DFT results

monoclinic Ba6Ge2NF in P2_1/c, No. 14, electron carriers by r²SCAN+SOC (remark: The undoped crystal's own electrons and holes change the coefficient by 10 μV/K or more up to 10¹⁸ per cm³ at 600 K and up to 10¹⁹ at 900 K, and the second set's often at heavier doping and lower temperature too. Those values hang on the gap, and on giving electrons and holes the same relaxation time. r2SCAN usually makes a gap too narrow. HSE06 gives these bands a gap of 0.78 eV) -> Seebeck coefficient at 300 K and a carrier concentration of 1e+18 cm⁻³ -448 μV/K, Seebeck coefficient at 300 K and a carrier concentration of 1e+19 cm⁻³ -254 μV/K, Seebeck coefficient at 300 K and a carrier concentration of 1e+20 cm⁻³ -94 μV/K, Seebeck coefficient at 300 K and a carrier concentration of 1e+21 cm⁻³ -49 μV/K
layered NbLiO2 by PBEsol0 -> computed band gap 3.0 eV
BeHg3Te4 in P-4m2 by PBEsol+D3(BJ) -> Hill-averaged shear modulus GH 16.40 GPa, VRH-averaged elastic modulus E 44.42 GPa, elastic modulus C11 74.46 GPa, elastic modulus C12 31.70 GPa, elastic modulus C13 44.47 GPa, elastic modulus C33 67.49 GPa
Rb4Y3ScTe8 in R-3m by r²SCAN+rVV10 -> convex hull distance ΔE_hull 6 meV/atom, E_coh 4.15 eV atom⁻¹, mass density 4.82 g/cc, formation energy E_f calculated with spin–orbit coupling (SOC) -1.600 eV atom⁻¹
L12 ScPt3 in Pm-3m, (100) surface, ending in half a plane of Pt over ScPt by r2SCAN -> E_vac − EF 4.7 eV
orthorhombic AuLa in Pnma, No. 62 by r2SCAN -> avg. Bader charge (La) 1.47 e, avg. Bader charge (Au) -1.47 e
cubic CuNiMgY in F-43m, No. 216 by r2SCAN -> unscreened free-carrier plasma energy ħω_p 5.73 eV, lowest-energy plasmon 12.71 eV, −ε1/ε2 at 633 nm 0.66, fraction of incident sunlight absorbed by an opaque specimen 32 %, visible transmittance T_vis at a film thickness of 10 nm 39 %, average interband contribution to Im(ε) in the 800–2500 nm range 25
orthorhombic Co2ZnAgF8 in Cmmm, No. 65 by r²SCAN+U (remark: without LO-TO splitting) -> top zone-centre optical mode 493 1/cm
Sr2ScGaO5 in Ima2, at 300 K by r2SCAN -> grain-interior phonon thermal conductivity parallel to a at 100 nm grain size 2.4 W/m·K, phonon thermal conductivity in the b direction inside one 100 nm grain 2.4 W/m·K, single-grain lattice thermal conductivity κl (c axis, 100 nm grain) 2.4 W/m·K
monoclinic ordered In0.5Ga0.5AlS3 in C2/c, No. 15 by r²SCAN+SOC -> valence-band spin-splitting energy 0.00 meV, valence-band spin-splitting coefficient α 0.00 eV Å, SOC-induced conduction-band spin splitting 0.00 meV, spin-splitting coefficient αCB 0.00 eV Å
6H-SiC in P63mc by DD-r²SCANH -> DD-r²SCANH Eg(min. direct) − Eg(fundamental) 1.21 eV
orthorhombic Nb3TaAsN3 in Pmm2, No. 25 by r2SCAN -> lowest ω_opt(Γ) (< 0 if imaginary) 63.81 1/cm